formula & space group & functional & remark & result \\
\hline
Nb$_2$MoCu & P4/mmm & DFT-LDA & - & unit cell volume (Z = 1) 60.43 Å³; volume per atom 15.11 Å³ \\
MgNb3 & Pm-3n & GGA-PBEsol & - & volume of the conventional unit cell 142.6 Å³; number of formula units Z 2 \\
SrAsF & Cmcm & SevenNet-l3i5 (machine-learned potential) & doubtful: it relaxed to a cell whose proportions differ from the given one's by over 8% & unit-cell volume 247.2 Å³; number of atoms in the cell 12 \\
Cs$_4$K$_2$Ni$_2$O$_7$ & C2/m & r²SCAN & - & volume of the unit cell (Z = 2) 655.2 Å³ \\
Sn$_2$Ge$_3$Se$_2$Te$_3$ & C2/m & r²SCAN & - & cell volume 547.4 Å³; number of formula units Z 2; volume per atom 27.37 Å³ \\
In$_3$Al$_2$GaN$_6$ & P31m & r²SCAN & - & unit-cell volume 157.1 Å³; number of formula units Z 1 \\
Ba$_3$MoO$_6$ & P2$_1$/c & r2SCAN+U & - & unit cell volume 337.8 Å³; number of formula units Z 2 \\
rosiaite-type PbSb$_2$O$_6$ & - & DFT-LDA & - & cell volume (9 atoms) 128.8 Å³ \\
La$_2$Pd$_6$SnGe & C2/m & r²SCAN & - & unit-cell volume 418.7 Å³; number of atoms in the cell 20 \\
MgYScAl & F$\bar{4}$3m & PET-OMAD-S (machine-learned potential) & - & unit-cell volume (Z = 4) 356.0 Å³ \\
TaCr$_2$Al & Fm$\bar{3}$m & r²SCAN & - & unit cell volume 231.5 Å³; number of atoms in the cell 16 \\
InGa$_2$N$_2$As & Imm2 & PET-OMat-S (machine-learned potential) & - & unit cell volume (12 atoms) 198.8 Å³; volume per atom 16.56 Å³ \\
Sc$_2$PtZn & P4/mmm & r²SCAN & - & unit cell volume (Z = 1) 72.16 Å³ \\
Zn$_3$Ru$_2$OsF$_{18}$ & P3 & SOGGA & doubtful: the cell isn't fully relaxed & cell volume V (24 atoms) 307.2 Å³ \\
Sc$_5$Pt$_4$In & P4/mmm & MS-B86bl & - & unit-cell volume 188.2 Å³; number of atoms in the cell 10 \\
LiBC & P63/mmc & GGA-PBE & - & volume of the conventional unit cell 45.95 Å³; number of formula units Z 2; volume per atom 7.658 Å³ \\
B$_2$S$_3$ & Cm & r²SCAN & - & unit-cell volume (Z = 6) 769.5 Å³; volume per atom 25.65 Å³ \\
Rb$_6$Mo$_2$O$_9$ & Fm$\bar{3}$m & r²SCAN & - & volume of the unit cell (68 atoms) 1586 Å³; volume per atom 23.32 Å³ \\
CaPd$_4$O$_8$ & R$\bar{3}$m & DFT-LDA & - & unit cell volume (hexagonal axes) 522.8 Å³; number of formula units Z 3 \\
Mn$_2$Fe$_2$Co & P4/nmm & r²SCAN & - & unit cell volume (10 atoms) 121.8 Å³ \\
HfO$_2$ & Pca2$_1$ & MACE-MPA-0 (machine-learned potential) & - & unit cell volume (12 atoms) 134.9 Å³; volume per atom 11.25 Å³ \\
Zr$_5$ScGaTe$_2$ & Amm2 & PET-OMat-S (machine-learned potential) & - & unit-cell volume (18 atoms) 394.6 Å³ \\
K$_2$CdGeO$_4$ & I$\bar{4}$ & r²SCAN & - & cell volume 266.7 Å³; number of atoms in the cell 16 \\
Li$_9$Cu$_5$Si$_5$ & R3m & r²SCAN & - & unit-cell volume (hexagonal axes) 694.3 Å³; number of formula units Z 3; volume per atom 12.18 Å³ \\